Simulation summary

r²SCAN+U and HSE06 gives erythrosiderite (K$_{2}$FeCl$_{5}$·H$_{2}$O) a frequency of the highest polar LO mode of 3524 cm⁻¹.